LiZn$_2$BO$_4$ (space group Pc) by DFT-r2SCAN → DOS effective mass of electrons m$_{de}$ 0.42 m0, electron effective mass in the lightest direction 0.39 m0, maximum directional electron effective mass 0.44 m0, splitting between the lowest and next conduction bands at the conduction band minimum 2.77 eV, hole DOS mass 3.86 m0, m$_h$* along the lightest direction 1.55 m0
monoclinic AgO by DFT-r2SCAN → DOS effective mass of electrons m$_{de}$ 1.99 m0, electron effective mass in the lightest direction 0.29 m0, maximum directional electron effective mass 1.60 m0, splitting between the lowest and next conduction bands at the conduction band minimum 0.90 eV, hole DOS mass 3.35 m0, m$_h$* along the lightest direction 1.05 m0
Ca$_2$SnO$_4$ (space group Pbam) by DFT-r2SCAN → DOS effective mass of electrons m$_{de}$ 0.39 m0, electron effective mass in the lightest direction 0.33 m0, maximum directional electron effective mass 0.46 m0, splitting between the lowest and next conduction bands at the conduction band minimum 1.55 eV, hole DOS mass 7.21 m0, m$_h$* along the lightest direction 2.16 m0
Sr4PbO5 (space group I4/m) by DFT-r2SCAN → DOS effective mass of electrons m$_{de}$ 3.295 m0, electron effective mass in the lightest direction 0.181 m0, maximum directional electron effective mass 9.00 m0, splitting between the lowest and next conduction bands at the conduction band minimum 0.74 eV, hole DOS mass 4.26 m0, m$_h$* along the lightest direction 0.212 m0
Sb$_2$(AsO$_4$)(PO$_4$) (space group P2$_1$/m) by DFT-r2SCAN → DOS effective mass of electrons m$_{de}$ 2.15 m0, electron effective mass in the lightest direction 0.75 m0, maximum directional electron effective mass 3.01 m0, splitting between the lowest and next conduction bands at the conduction band minimum 0.05 eV, hole DOS mass 3.23 m0, m$_h$* along the lightest direction 0.52 m0
MgZrN2 (space group P-6m2) by r2SCAN+rVV10 → DOS effective mass of electrons m$_{de}$ 2.07 m0, electron effective mass in the lightest direction 0.37 m0, maximum directional electron effective mass 3.69 m0, splitting between the lowest and next conduction bands at the conduction band minimum 1.49 eV, hole DOS mass 0.68 m0, m$_h$* along the lightest direction 0.17 m0
BaPb$_3$SnS$_5$ (space group R3m) by r2SCAN+rVV10 → DOS effective mass of electrons m$_{de}$ 0.29 m0, electron effective mass in the lightest direction 0.24 m0, maximum directional electron effective mass 0.61 m0, splitting between the lowest and next conduction bands at the conduction band minimum 0.90 eV, hole DOS mass 0.76 m0, m$_h$* along the lightest direction 0.35 m0
Lu2SnSe4 (space group Fd-3m) by r2SCAN+rVV10 → DOS effective mass of electrons m$_{de}$ 4.02 m0, electron effective mass in the lightest direction 0.68 m0, maximum directional electron effective mass 0.68 m0, splitting between the lowest and next conduction bands at the conduction band minimum 0.38 eV, hole DOS mass 3.96 m0, m$_h$* along the lightest direction 0.60 m0
Rb$_2$Cd$_2$Si$_2$O$_7$ (space group P-31m) by DFT-r2SCAN → DOS effective mass of electrons m$_{de}$ 0.40 m0, electron effective mass in the lightest direction 0.40 m0, maximum directional electron effective mass 0.43 m0, splitting between the lowest and next conduction bands at the conduction band minimum 3.88 eV, hole DOS mass 3.72 m0, m$_h$* along the lightest direction 1.64 m0
Ag$_2$MnCl$_4$ (space group Cmmm) by r2SCAN+U+rVV10 → DOS effective mass of electrons m$_{de}$ 0.33 m0, closest approach in energy of the next band to the lowest conduction band in the vicinity of the CBM 1.14 eV, electron effective mass in the lightest direction 0.33 m0, maximum directional electron effective mass 0.34 m0, splitting between the lowest and next conduction bands at the conduction band minimum 1.24 eV, hole DOS mass 2.74 m0
ordered K$_{0.5}$Na$_{0.5}$Te (space group P6$_3$/mmc) by r2SCAN+rVV10 → DOS effective mass of electrons m$_{de}$ 0.38 m0, electron effective mass in the lightest direction 0.23 m0, maximum directional electron effective mass 0.57 m0, splitting between the lowest and next conduction bands at the conduction band minimum 1.68 eV, hole DOS mass 1.64 m0, m$_h$* along the lightest direction 0.81 m0
AgCrTe$_2$ (space group R3m) by r2SCAN+rVV10 → DOS effective mass of electrons m$_{de}$ 4.44 m0, electron effective mass in the lightest direction 0.89 m0, maximum directional electron effective mass 3.86 m0, splitting between the lowest and next conduction bands at the conduction band minimum 0.61 eV, hole DOS mass 0.83 m0, m$_h$* along the lightest direction 0.43 m0
NaBiS$_2$ (space group Fd-3m) by r2SCAN+rVV10 → DOS effective mass of electrons m$_{de}$ 1.75 m0, electron effective mass in the lightest direction 0.36 m0, maximum directional electron effective mass 0.36 m0, splitting between the lowest and next conduction bands at the conduction band minimum 0.82 eV, hole DOS mass 10.85 m0, m$_h$* along the lightest direction 1.84 m0